Calculated properties

Formula; Space group; Case; Theory; Result; lab value
LiBiO3; R3c; -; HSE06; calculated band gap 1.7 eV; LiBiO3 (Pccn): optical gap = 1.8 eV (diffuse reflectance)
LaN; Pnma, #62; -; r2SCAN+rVV10; formation energy -1.6 eV per atom; LaN (Fm-3m): formation enthalpy = -72 kcal/mol (298 K)
TlLaP2Se6; P21/c, #14; -; r2SCAN+rVV10; "density 5.44 g/cm³; energy above competing phases -46 meV/atom; cohesive energy 3.82 eV/atom"; -
AlB2-type VB2; P6/mmm; +0.75% uniaxial strain along [11-20]; PBEsol; mean transverse strain -0.134 %; -